[r²SCAN] orthorhombic BiSc₅Se₄ (Immm): mean Bader basin volume (Bi) = 37.1 Å³, mean Bader basin volume (Sc) = 11.9 Å³, mean Bader basin volume (Se) = 30.2 Å³